Simulation summary

Formula  Symmetry  Theory  Remark  Result
orthorhombic Na2Fe5Bi  Cmcm  GGA-PBE  another spin order may be lower  net moment 11.42 μB per formula unit
monoclinic KLa2Ga3Ge5As4O2  Pm  HSE  -  total spin moment 0.00 μB per formula unit
TiAl3-type VPt3  -  SOGGA11  -  total spin moment 0.00 μB per formula unit
FeRhPtAl  Pmmm  r²SCAN+rVV10  another spin order may be lower  magnetic moment per formula unit 3.94 μB
RaP8  P-1  r²SCAN  -  net moment 0.00 μB per formula unit
trigonal Ti3Au2C2  P-3m1  r²SCAN  -  total spin moment 0.00 μB/formula unit
monoclinic Rb2PbSn  C2/c  r²SCAN+rVV10  -  magnetic moment 0.00 μB/formula unit
tetragonal AgScTe2  P-421m  HSE  -  total spin moment per formula unit 0.00 μB
KSr3RhO6  R-3c  r²SCAN  -  net moment 0.00 μB per formula unit
Sr4Nb3O10  I4/mmm  r²SCAN+rVV10  -  total magnetic moment 0.00 μB/formula unit
cubic LiRuGa2  Fm-3m  r²SCAN+rVV10  -  magnetic moment 0.00 μB/formula unit
tetragonal IrCoAl2  P4/mmm  DFT-LDA  -  magnetic moment 0.00 μB/formula unit
monoclinic Li2CdSiTe3Se  Cm  HSE06+D3  -  total spin moment 0.00 μB/formula unit
orthorhombic GeSeS3  Cmcm  r²SCAN+rVV10  -  net moment 0.00 μB per formula unit
rhombohedral Sc3Ti2N5  R-3m  r²SCAN  -  magnetic moment 0.00 μB/formula unit
trigonal CoRh  P3m1  DFT-LDA  another spin order may be lower  total magnetic moment 1.70 μB/formula unit
tetragonal Fe2IrGa  P4/mmm  r²SCAN  -  total magnetic moment 6.10 μB/formula unit
rhombohedral Tl2MnGeCl6  R-3  r²SCAN+U+rVV10  -  total spin moment 0.00 μB per formula unit
hexagonal Sr5V3O13  P63/m  r²SCAN+rVV10  -  net moment 0.00 μB/formula unit
C12H24Ba2Cl2N4NiO18  P-1  r²SCAN+U+rVV10  -  magnetic moment 2.00 μB/formula unit
Na2CoGeO4  Pc  r²SCAN+U  -  magnetic moment 3.00 μB/formula unit
orthorhombic Mn3Cr5Co  Imm2  GGA-PBEsol  another spin order may be lower  net magnetic moment 3.04 μB per formula unit
tetragonal AgCuAl2Se4  I-42m  r²SCAN  -  net magnetic moment 0.00 μB per formula unit
rhombohedral InHf4S8  R-3m  r²SCAN+rVV10  -  net magnetic moment 0.00 μB/formula unit
monoclinic KGdGeS4  P21  r²SCAN+rVV10  the magnetic order is undecided  net moment 0.00 μB/formula unit
Bi2ZnO2F4  P21/c  HSE  -  net moment per formula unit 0.00 μB
monoclinic Hg2Sb3Cl  C2/c  r²SCAN+rVV10  -  net moment 0.00 μB per formula unit
tetragonal NaMnIrO4  P4322  r²SCAN  another spin order may be lower  net magnetic moment 3.00 μB/formula unit
orthorhombic Ti2Ag  Cmmm  v2-sregTM  another spin order may be lower  net moment 1.57 μB per formula unit
trigonal Li14MnCoO9  P3  PBE+U  another spin order may be lower  net moment per formula unit 8.0 μB
TaGa3  I4/mmm  r²SCAN  -  total magnetic moment 0.00 μB/formula unit
tetragonal CoZnAs  P4/nmm  r²SCAN  -  magnetic moment per formula unit 0.00 μB